Calculated properties

* Rb$_{2}$Na$_{2}$Se$_{3}$S$_{3}$ [Cm]: PET-MAD-S 1.6 (machine-learned potential) unit cell volume 569.6 Å³, number of atoms in the cell 20
* CsBa [C2/m]: PBEsol unit cell volume (Z = 8) 1226 Å³
* CaNb2O6 [C2/m]: r2SCAN unit cell volume 248.0 Å³, number of atoms in the cell 18, volume per atom 13.78 Å³
* Pb2TiTcO6 [Imm2]: r2SCAN unit cell volume (40 atoms) 548.4 Å³, volume per atom 13.71 Å³
* Ti$_{2}$Cu$_{3}$Ag [P$\bar{6}$m2]: r2SCAN unit cell volume (Z = 1) 83.88 Å³
* Sc$_{3}$InN$_{4}$ [R$\bar{3}$m]: PBE unit cell volume (hexagonal axes, 24 atoms) 285.8 Å³
* CaZrP2 [R3m]: PBEsol unit cell volume (hexagonal axes, Z = 3) 249.9 Å³
* ScBiSe [P4/nmm]: PET-OMAD-S (machine-learned potential) unit cell volume 146.9 Å³, number of formula units Z 2, volume per atom 24.49 Å³